Simulation summary

With HSE06, we obtain for KZn8GaAl10S24 [P1] a calculated band gap including spin-orbit coupling of 4.02 eV, a ρ<sub>calc</sub> of 2.89 g cm⁻³ and a formation energy ΔE<sub>cp</sub> relative to the most competing phases of 29 meV/atom.
Calculations on WNb<sub>3</sub>O<sub>8</sub> [Pm-3m] (uniaxial strain ε = +2.4% along [111]) with r2SCAN (remark: without LO-TO splitting) yield a maximum zone-center phonon frequency (no LO-TO splitting) of 555 cm^-1.